Calculated properties

crystal, symmetry, functional, result
tetragonal BaCuBi2, "P4/nmm, No. 129", r²SCAN+rVV10, formation energy relative to the convex hull 110 meV atom⁻¹; cohesive energy Ec 3.37 eV/atom; N(EF) 0.51 per eV per atom; Sommerfeld constant without mass enhancement 4.76 mJ/(mol K²); density ρ 8.47 g cm⁻³; SOC-corrected formation energy -0.523 eV/atom
orthorhombic Nb6PdAu, "Cmmm, No. 65", r2SCAN, formation energy relative to the convex hull 87 meV atom⁻¹; cohesive energy Ec 5.84 eV/atom; N(EF) 0.89 per eV per atom; Sommerfeld constant without mass enhancement 16.72 mJ/(mol K²); density ρ 10.26 g cm⁻³; SOC-corrected formation energy -0.092 eV/atom
tetragonal Ba2Au3Zn4Bi, "P-4m2, No. 115", r2SCAN, formation energy relative to the convex hull 99 meV atom⁻¹; cohesive energy Ec 2.75 eV/atom; N(EF) 0.39 per eV per atom; Sommerfeld constant without mass enhancement 9.3 mJ/(mol K²); density ρ 9.31 g cm⁻³; SOC-corrected formation energy -0.505 eV/atom
tetragonal YMnGe, "P4/nmm, No. 129", r2SCAN, formation energy relative to the convex hull 0.0 meV atom⁻¹; cohesive energy Ec 4.46 eV/atom; N(EF) 0.25 per eV per atom; Sommerfeld constant without mass enhancement 1.80 mJ/(mol K²); density ρ 5.98 g cm⁻³
EuFe2P2, I4/mmm, r2SCAN, formation energy relative to the convex hull 0.0 meV atom⁻¹; cohesive energy Ec 4.48 eV/atom; N(EF) 0.25 per eV per atom; Sommerfeld constant without mass enhancement 3.00 mJ/(mol K²); density ρ 6.52 g cm⁻³
monoclinic La4Bi2AsSe, "P2/m, No. 10", r²SCAN+rVV10, formation energy relative to the convex hull 32 meV atom⁻¹; cohesive energy Ec 5.15 eV/atom; N(EF) 0.31 per eV per atom; Sommerfeld constant without mass enhancement 5.84 mJ/(mol K²); density ρ 7.23 g cm⁻³; SOC-corrected formation energy -1.670 eV/atom
FeRh4CuAl2, P4/mmm, r2SCAN, formation energy relative to the convex hull 8 meV atom⁻¹; cohesive energy Ec 5.36 eV/atom; N(EF) 0.39 per eV per atom; Sommerfeld constant without mass enhancement 7.28 mJ/(mol K²); density ρ 9.26 g cm⁻³
orthorhombic Ce2AgS4, "Fdd2, No. 43", r2SCAN, formation energy relative to the convex hull 1 meV atom⁻¹; cohesive energy Ec 5.02 eV/atom; N(EF) 1.06 per eV per atom; Sommerfeld constant without mass enhancement 17.50 mJ/(mol K²); density ρ 5.23 g cm⁻³
CeGdS2, R-3m, r2SCAN, formation energy relative to the convex hull 0.0 meV atom⁻¹; cohesive energy Ec 5.79 eV/atom; N(EF) 0.70 per eV per atom; Sommerfeld constant without mass enhancement 6.56 mJ/(mol K²); density ρ 6.50 g cm⁻³
hexagonal Ni6SnGe, "P-6m2, No. 187", r2SCAN, formation energy relative to the convex hull 50 meV atom⁻¹; cohesive energy Ec 4.52 eV/atom; N(EF) 0.52 per eV per atom; Sommerfeld constant without mass enhancement 9.76 mJ/(mol K²); density ρ 9.55 g cm⁻³; SOC-corrected formation energy -0.140 eV/atom
orthorhombic Rb2NiMnS4, "Fddd, No. 70", r²SCAN+rVV10, formation energy relative to the convex hull 54 meV atom⁻¹; cohesive energy Ec 3.77 eV/atom; N(EF) 0.35 per eV per atom; Sommerfeld constant without mass enhancement 6.56 mJ/(mol K²); density ρ 3.37 g cm⁻³
cubic MgZrNiPt, "F-43m, No. 216", r2SCAN, formation energy relative to the convex hull 62 meV atom⁻¹; cohesive energy Ec 5.13 eV/atom; N(EF) 0.45 per eV per atom; Sommerfeld constant without mass enhancement 4.24 mJ/(mol K²); density ρ 9.45 g cm⁻³; SOC-corrected formation energy -0.686 eV/atom